DFT results

According to WC, η-AuSn4 (Ccce) has a conventional cell volume of 509.3 Å³ and a number of formula units Z of 4.
At the r2SCAN level, AuCa<sub>4</sub>Sb<sub>3</sub> (P2<sub>1</sub>/c, No. 14) shows a cell volume V (Z = 2) of 521.6 Å³.
At the mBEEF level, VIrPd (P63/mmc) shows a volume of the unit cell (Z = 2) of 82.22 Å³.
According to EAM (force field), Ag3Al5 (Amm2) has a conventional cell volume of 266.7 Å³ and a number of formula units Z of 2.
According to PET-OMAD-S (machine-learned potential), K<sub>4</sub>H<sub>3</sub>Cl (Pm-3m, No. 221) has a volume of the unit cell of 206.9 Å³ and a number of atoms in the cell of 8.
At the r2SCAN level, RuIrCaGe<sub>2</sub> (I-4m2, No. 119) shows a cell volume (Z = 2) of 179.9 Å³.
At the r2SCAN level, Ga<sub>2</sub>MoB (Cmcm, No. 63) shows a cell volume V (Z = 20) of 1179 Å³ and a volume per atom of 14.74 Å³.
According to MACE-MPA-0 (machine-learned potential), HgSn<sub>2</sub>Pb<sub>3</sub>Te<sub>6</sub> (C2/m, No. 12) has a unit cell volume of 802.8 Å³ and a number of formula units Z of 2.